compound	space group	functional	result
CaSnTi2O6	Amm2, no. 38	GGA-PBE	volume of the unit cell (Z = 2) 265.9 Å³
HfVO4	P21	GGA-PBEsol	conventional cell volume 121.7 Å³; number of atoms in the cell 12; volume per atom 10.14 Å³